With r2SCAN+D4, we obtain for PuBr2Cl2 (Cmmm) a formation energy of a single chain from the most stable bulk polymorph of 179 meV/Å.